First-principles data

## BaSrScNbO$_6$ (P4/nmm, tetragonal)
PBE results
unit-cell volume: 279.8 Å³
number of atoms in the cell: 20